* Y₄SbSe₃ in I4/mmm, no. 139: r²SCAN minimum plasma frequency over polarization directions 5.03 eV, principal plasma energy ratio ħω_p,mid/ħω_p,max 1, integrated solar absorptance A_sol of an optically flat surface 45 %, T_vis (daylight, 10 nm thick film) 79 %, quasi-static Q_LSPR (−ε_1/ε_2) at 633 nm 0.28, spectral reflectance at 633 nm 27 %
* Y2Sc4SiS5 in C2/m, wavelength: 555, thickness: 200: PBEsol minimum plasma frequency over polarization directions 4.47 eV, principal plasma energy ratio ħω_p,mid/ħω_p,max 1, spectral reflectance at 555 nm 35 %, quasi-static Q_LSPR (−ε_1/ε_2) at 555 nm 0.00, CIELAB lightness 65, CIELAB a* -4
* calcium ruthenium oxide (CaRuO₃) in Pnma, no. 62: r²SCAN minimum plasma frequency over polarization directions 2.42 eV, principal plasma energy ratio ħω_p,mid/ħω_p,max 0.92, integrated solar absorptance A_sol of an optically flat surface 67 %, T_vis (daylight, 10 nm thick film) 70 %, quasi-static Q_LSPR (−ε_1/ε_2) at 633 nm 0.00, spectral reflectance at 633 nm 18 %
* LiMg4Pd4GeSb3 in R3m, wavelength: 633, thickness: 10: PBEsol minimum plasma frequency over polarization directions 4.81 eV, principal plasma energy ratio ħω_p,mid/ħω_p,max 0.99, spectral width of the transparent region above the lowest plasmon frequency 0.00 eV, spectral reflectance at 633 nm 12 %, quasi-static Q_LSPR (−ε_1/ε_2) at 633 nm 0.00, CIELAB lightness 57